Q: What does r2SCAN+rVV10 give for RbCdCl3 (rubidium cadmium chloride) [Pnma]?
A: The volume of the unit cell is 531.8 Å³ and the number of formula units Z is 4.

Q: What does SevenNet-0 (machine-learned potential) give for Ir2SrO6 [P-31m]?
A: The volume of the unit cell (Z = 1) is 128.6 Å³.

Q: What does Stillinger-Weber (force field) give for Zn2Cd2S2SeTe [C2]?
A: The volume of the unit cell (16 atoms) is 401.4 Å³.

Q: What does r2SCAN give for RhLa2Si [Amm2]?
A: The volume of the unit cell is 200.8 Å³ and the number of formula units Z is 2.

Task: estimate the LDA result for antiperovskite SnSr3O.
Answer: volume of the unit cell 127.5 Å³, number of atoms in the cell 5 and volume per atom 25.50 Å³

Task: estimate the r2SCAN+rVV10 result for Sc6PtNaI12 [R-3].
Answer: volume of the unit cell (hexagonal axes, Z = 3) 1991 Å³

Q: What does r2SCAN give for half-Heusler PtMnSb?
A: The volume of the unit cell is 239.8 Å³ and the number of formula units Z is 4.

Task: estimate the PBE result for SnPbPd2Cs [I4mm].
Answer: volume of the unit cell (10 atoms) 309.5 Å³

Q: What does MACE-MPA-0+D3(BJ) (machine-learned potential) give for SrAl2ZrO6 [R32]?
A: The volume of the unit cell (hexagonal axes) is 308.9 Å³ and the number of atoms in the cell is 30.

Task: estimate the PBE+D3(BJ) result for trigonal Se [P3221].
Answer: volume of the unit cell 72.55 Å³ and number of atoms in the cell 3

Q: What does PBEsol give for NiRu3La2 [R-3m]?
A: The volume of the unit cell (hexagonal axes, 18 atoms) is 317.5 Å³.

Q: What does PET-OMat-S (machine-learned potential) give for Ir2Au [Fd-3m]?
A: The volume of the unit cell (24 atoms) is 402.0 Å³.

Q: What does r2SCAN+U give for Ni10Si2AsO16 [R-3m]?
A: The volume of the unit cell (hexagonal axes) is 839.6 Å³ and the number of formula units Z is 3.

Q: What does MACE-MPA-0 (machine-learned potential) give for SnInCuAu [P3m1]?
A: The volume of the unit cell (4 atoms) is 85.27 Å³.

Task: estimate the PBE result for Hf2Si2SO7 [Cm].
Answer: volume of the unit cell 301.8 Å³ and number of formula units Z 2

Task: estimate the LDA result for MnAl4 [Im-3m].
Answer: volume of the unit cell (Z = 2) 169.1 Å³

Q: What does r2SCAN give for Al2W4CN [P-3m1]?
A: The volume of the unit cell is 103.3 Å³ and the number of formula units Z is 1.

Task: estimate the SevenNet-l3i5 (machine-learned potential) result for CoMoP [Pnma].
Answer: volume of the unit cell (Z = 4) 146.5 Å³

Q: What does Stillinger-Weber (force field) give for Cd8SeS3Te4 [Pm]?
A: The volume of the unit cell (16 atoms) is 472.4 Å³.

Task: estimate the PET-OMat-S (machine-learned potential) result for Cu2V [Cmcm].
Answer: volume of the unit cell (Z = 4) 149.0 Å³

Q: What does AM05 give for Heusler InAu2Zr?
A: The volume of the unit cell is 302.5 Å³ and the number of formula units Z is 4.

Q: What does r2SCAN+rVV10 give for ZrSeF2 [I-4m2]?
A: The volume of the unit cell (32 atoms) is 655.7 Å³ and the volume per atom is 20.49 Å³.

Task: estimate the PBEsol result for Al2RhRu [P4/mmm].
Answer: volume of the unit cell (4 atoms) 52.46 Å³ and volume per atom 13.12 Å³

Task: estimate the r2SCAN result for SrAgSi [I-4m2].
Answer: volume of the unit cell 301.6 Å³ and number of formula units Z 4

Task: estimate the PBE result for NiMo4SiB2 [I4/mcm].
Answer: volume of the unit cell (Z = 4) 386.6 Å³

Task: estimate the r2SCAN result for B3CN3 [Cc].
Answer: volume of the unit cell 1043 Å³, number of formula units Z 16 and volume per atom 9.310 Å³

Task: estimate the MACE-MPA-0 (machine-learned potential) result for BaRuRhP2 [I-4m2].
Answer: volume of the unit cell (Z = 2) 203.2 Å³

Q: What does r2SCAN give for LaSmSiO5 [I4/mmm]?
A: The volume of the unit cell (Z = 4) is 406.4 Å³.

Task: estimate the PET-OMat-S (machine-learned potential) result for AuLi2Sb [F-43m].
Answer: volume of the unit cell (16 atoms) 288.6 Å³ and volume per atom 18.04 Å³

Task: estimate the PET-OMat-S (machine-learned potential) result for In3ScN4 [Pc].
Answer: volume of the unit cell (16 atoms) 251.4 Å³ and volume per atom 15.72 Å³

Task: estimate the PBE+U result for SeVO4F [C2/c].
Answer: volume of the unit cell (Z = 4) 386.1 Å³

Q: What does r2SCAN give for Mo5TaHgY9O32 [P2]?
A: The volume of the unit cell (Z = 1) is 609.1 Å³.